Calculated properties

- tetragonal intermetallic MnCd₂ in P4/mmm, using the MnAl₂ cell parameters: TM magnetic moment 0.79 μB per atom
- tetragonal AgCu₂PSe₄ in I4̄2m: HSE06 + spin-orbit coupling undoped conductivity over relaxation time (600 K) 2.2e-05 ×10¹⁸ per Ω m s, undoped conductivity over relaxation time (900 K) 0.0025 ×10¹⁸ per Ω m s
- orthorhombic barium strontium lead oxide Ba₃SrPb₂O₈ in Amm2: DFT (PBEsol) formation energy -2.10 eV per atom
- Tm2Ni3B6 in Cmmm: r2SCAN meta-GGA elastic constant (C11) 376 GPa, elastic constant (C12) 122 GPa, elastic constant (C13) 112 GPa, elastic constant (C22) 435 GPa, elastic constant (C23) 93.2 GPa, elastic constant (C33) 372 GPa
- cubic intermetallic Na₃Sn in Fm3̄m: r2SCAN meta-GGA excess of the states just below the Fermi level over those just above 6 %, density of states on the side that has fewer 0.61 per eV per atom
- In₀.₆₈₇₅Al₀.₃₁₂₅P/In₀.₉₃₇₅Al₀.₀₆₂₅P heterojunction, pseudomorphic on InP(110): HSE06 + spin-orbit coupling electron barrier from the first layer into the second -0.215 eV, hole barrier from the first layer into the second -0.030 eV, calculated first layer's gap 1.712 eV, calculated second layer's gap 1.468 eV
- monoclinic Zr₆Ga₃C₂N in C2/m: r2SCAN meta-GGA plasma frequency 3.36 eV, rms Fermi velocity 5.66 ×10⁵ m/s, resistivity times mean free path 25.6 ×10⁻¹⁶ Ω m², lowest plasma frequency 1.62 eV, highest plasma frequency 3.97 eV, resistivity times mean free path along best axis 18.6 ×10⁻¹⁶ Ω m²
- tetragonal scandium zirconium antimonide ScZrSb₂ in I4₁/amd: r2SCAN+rVV10 quadrupole coupling size (Zr) 1.06 MHz, highest NQR line (Zr) 0.319 MHz, field gradient Vzz (Sb) 0.79 ×10²¹ V/m², field gradient's asymmetry (Sb) 0.52, quadrupole coupling size (Sb) 10.4 MHz, highest NQR line (Sb) 2.98 MHz
- Cs2HfGe3O9 in P212121: r2SCANh electronic permittivity 2.70, lowest optical vibration at Γ 9 cm⁻¹, highest vibration at Γ, with the longitudinal shift 949 cm⁻¹
- monoclinic Fr₂Mg₂Po₃ in C2/m: r2SCAN+rVV10 formation energy -0.96 eV per atom
- monoclinic potassium cadmium oxide K₂Cd₃O₄ in C2/c: r2SCAN meta-GGA mean Bader charge (K) 0.82 e, mean Bader charge (Cd) 1.12 e, mean Bader charge (O) -1.25 e
- hexagonal intermetallic HfTiSn in P6₃/mmc: r2SCAN meta-GGA unscreened plasma energy of free electrons 1.55 eV, least unscreened plasma energy over polarisations 1.22 eV, lowest plasmon 16.22 eV, sunlight absorbed by an opaque piece 44 %, daylight through a 10 nm film 26 %, width of hyperbolic range 0.00 eV
- orthorhombic potassium selenide K₂Se₃ in Cmc2₁, absolute temperature 300 K: r2SCAN+rVV10 lattice thermal conductivity (a) 0.93 W/(m K), lattice thermal conductivity (b) 0.70 W/(m K), lattice thermal conductivity (c) 0.76 W/(m K)
- cubic Cd₄Be₃Si₃O₁₂S in P4̄3n: r2SCAN meta-GGA distance to the next valence band 0.00 eV
- La3Ga2CrO9 in P-3m1: r2SCAN+U electron density of states mass 1.0 m_e, effective density of conduction states at 300 K 2.5e+19 per cm³, distance to the next conduction band of its spin 0.00 eV, hole mass 4.4 m_e, hole density of states mass 5.5 m_e, effective density of valence states at 300 K 3.3e+20 per cm³
- monoclinic PtP₂O₇ in P2₁/c, absolute temperature 300 K: r2SCAN meta-GGA median free path (heat carriers) 94 nm, median speed (heat carriers) 3.2 km/s, median lifetime (heat carriers) 26 ps